First-principles data

Within r²SCAN, HfRhP (space group P-62m, No. 189) is found to have a volume of the unit cell (9 atoms) of 135.4 Å³.
Within PET-OMAD-S (machine-learned potential), Al2In2NAs2Sb (space group Pmm2) is found to have a cell volume V of 180.4 Å³, a number of atoms in the cell of 8 and a volume per atom of 22.55 Å³.
Within PET-OMat-S (machine-learned potential), KAlBiH (space group P3m1, No. 156) is found to have a volume of the unit cell of 110.2 Å³, a number of atoms in the cell of 4 and a volume per atom of 27.55 Å³.
Within r²SCAN+D3(BJ), RbNa4CuO2Se (space group P4/mmm) is found to have a cell volume (9 atoms) of 191.7 Å³.
PtIn4 (space group Im-3m, No. 229) was studied in SevenNet-0 (machine-learned potential), where its volume of the conventional unit cell equals 257.4 Å³ and its number of atoms in the cell equals 10.
Within GGA-PBE, CdCuO2 (space group P4/mmm) is found to have a volume of the conventional unit cell of 47.99 Å³, a number of atoms in the cell of 4 and a volume per atom of 12.00 Å³.
Within SCAN, rutile TiO2 (space group P42/mnm, No. 136) is found to have a cell volume V of 62.04 Å³ and a number of atoms in the cell of 6.
La2Ni7 (space group R-3m, No. 166) was studied in r²SCAN, where its volume of the unit cell (hexagonal axes, 54 atoms) equals 791.8 Å³ and its volume per atom equals 14.66 Å³.
MgAlNOF6 (space group Imma) was studied in HSE06+D3, where its conventional cell volume equals 491.6 Å³ and its number of formula units Z equals 4.
CuZnHgBSe4 (space group I-4) was studied in HSE, where its unit cell volume equals 337.4 Å³, its number of atoms in the cell equals 16 and its volume per atom equals 21.09 Å³.
Within PET-OMat-S (machine-learned potential), PdPt7Se8 (space group Pm, No. 6) is found to have a unit cell volume (Z = 1) of 325.8 Å³.
Within GGA-PBEsol, YRu2AlSi (space group I4mm, No. 107) is found to have a unit-cell volume (10 atoms) of 170.1 Å³.